formula & symmetry & system & method & remark & work function [eV] \\
\hline
YCoGe2 & Cmcm & (131) surface, ending in Co over Ge & r²SCAN & - & 4.13 \\
Ni4Ta5P4 & I4/m & (100) facet, outermost layer P, subsurface Ta & r²SCAN & - & 4.30 \\
Au2Pt7 & P-31m & (0001) facet, 13.7 Å film & r²SCAN & - & 5.82 \\
GaAuBa & P213 & (201) facet & r²SCAN & - & 2.98 \\
AgHf & P4/nmm & (101) facet, outermost layer Hf, subsurface Hf & r²SCAN & - & 3.69 \\
RuScGe2 & Pbam & (010) facet, outermost layer 2 Ge, subsurface ScGe2 & r²SCAN & - & 4.29 \\
half-Heusler NiYSb & - & (111) facet, outermost layer Sb, subsurface Ni & r²SCAN & - & 5.08 \\
Ge2SeTe & - & 2D sheet, two layers, turned 180°, Se over a deeper Ge & rev-vdW-DF2 & doubtful & 3.74 \\
Ag2Pt6CaNaB2 & P6/mmm & (0001) facet & r²SCAN & - & 3.64 \\
Au3Y & Pmmn & (010) facet, outermost layer half a plane of YAu, subsurface Au & r²SCAN & - & 3.43 \\
CuLaSi & P63/mmc & (0001) facet, outermost layer half a plane of La, subsurface CuSi & r²SCAN & - & 1.76 \\
L10 NiCo & - & (100) facet, outermost layer Ni, subsurface Co & r²SCAN & - & 4.37 \\